1. Sn<sub>4</sub>SiAs<sub>6</sub> (space group Cc): r²SCAN+rVV10 plasma frequency ω<sub>p</sub> 0.55 eV, v<sub>F</sub>,rms 2.47 ×10⁵ m/s, bulk resistivity × electron mean free path 456 ×10⁻¹⁶ Ω m², minimum plasma frequency 0.29 eV, Drude plasma energy (maximum over directions) 0.83 eV, ρ<sub>0λ</sub> along the best axis 225 ×10⁻¹⁶ Ω m²
2. LaPt<sub>2</sub>Ga (space group Pnma): DFT-r2SCAN plasma frequency ω<sub>p</sub> 3.32 eV, v<sub>F</sub>,rms 4.18 ×10⁵ m/s, bulk resistivity × electron mean free path 19.7 ×10⁻¹⁶ Ω m², minimum plasma frequency 3.00 eV, Drude plasma energy (maximum over directions) 3.81 eV, ρ<sub>0λ</sub> along the best axis 15.3 ×10⁻¹⁶ Ω m²